Computed values

Ce2Pd2In (P4/mbm)
functional: r²SCAN
μ0M: 0.19 T

Na3CeMn2Se6 (C2/m)
functional: r²SCAN
μ0M: 0.37 T
spin polarisation at the Fermi level: 100 %